{"compound": "Na2PSe2S", "space_group": "C2/m, #12", "method": "r²SCAN+rVV10", "size of the S NMR quadrupolar coupling CQ [MHz]": 32.9, "position of the highest-frequency peak in the sulfur NQR spectrum [MHz]": 16.5}
{"compound": "WReB4", "space_group": "Pmm2", "method": "r²SCAN", "shear modulus μ [GPa]": 247, "Young's modulus E [GPa]": 593}
{"compound": "ZrTaN3", "space_group": "Pnma", "system": "Mo on Ta's site", "method": "the study of a defect (r²SCAN, against HSE06's band edges)", "ΔEf of the defect at midgap under optimal growth conditions for its formation [eV]": 0.42, "E_form (lowest-energy defect site, midgap EF, growth conditions favouring the defect) [eV]": 0.42}
{"compound": "PdTa2Hf2", "space_group": "I4/mmm, #139", "method": "r²SCAN", "electric field gradient (EFG) Vzz at hafnium nuclei [×10²¹ V/m²]": 2.90, "(Vxx − Vyy)/Vzz at the Hf site": 0.00, "size of the Hf NMR quadrupolar coupling CQ [MHz]": 236, "position of the highest-frequency peak in the hafnium NQR spectrum [MHz]": 50.7, "electric field gradient (EFG) Vzz at tantalum nuclei [×10²¹ V/m²]": 18.2, "(Vxx − Vyy)/Vzz at the Ta site": 0.00}